Simulation summary

Formula	Case	Theory	Remark	Effective correlation energy U for charge state 0 [eV]
a-WO3	Cl at an interstitial site, ⟨…⟩ over sites	HSE06	this method failed its lab check; a learned potential made the glass	-1.36
a-In2O3	Fe-for-In substitution, ⟨…⟩ over sites	HSE06	this method failed its lab check; a learned potential made the glass	2.22